| formula | space group | theory | result |
|---|---|---|---|
| InGaP2 | Pmn21 | PBEsol | volume of the conventional unit cell 180.7 Å³; number of atoms in the cell 8 |
| orthorhombic tin | Cmcm | HSE06 | unit cell volume 909.5 Å³; number of atoms in the cell 24 |
| B2 ScRu | Pm-3m | r2SCAN | unit-cell volume 32.56 Å³; number of atoms in the cell 2 |
| tetragonal Sr₂VWO₆ (strontium vanadium tungsten oxide) | P4/mmm | r2SCAN | unit-cell volume (10 atoms) 121.8 Å³; volume per atom 12.18 Å³ |
| monoclinic YAg₅ intermetallic | C2/m | r2SCAN | unit-cell volume (12 atoms) 231.5 Å³ |
| Heusler MnRu₂Sb | - | r2SCAN+rVV10 | cell volume V 236.7 Å³; number of formula units Z 4 |
| tetragonal Sr₂NaLaIr intermetallic | P4/mmm | HSE06 | unit cell volume 202.8 Å³; number of formula units Z 1 |
| Li3Hg2In3Te8 | P-4 | PBEsol | unit cell volume (Z = 1) 525.6 Å³; volume per atom 32.85 Å³ |